Simulation summary

At the DFT (r2SCAN) level, intermetallic Pd3Pt2Cu4 in C2/m shows an unscreened plasma energy of the conduction electrons of 4.80 eV, a lowest unscreened intraband plasma energy over electric-field directions of 4.26 eV, a −ε1/ε2 at 633 nm of 0.58, a fraction of incident sunlight absorbed by an opaque specimen of 31 %, a light transmittance τv of a 10 nm layer of 23 % and a spectral width of the indefinite-permittivity range of 0.00 eV.
At the DFT (r2SCAN) level, zircon-type EuCrO4 shows a mean Bader atomic volume of europium of 15.7 Å3, a mean Bader atomic volume of chromium of 7.3 Å3 and a mean Bader atomic volume of oxygen of 15.6 Å3.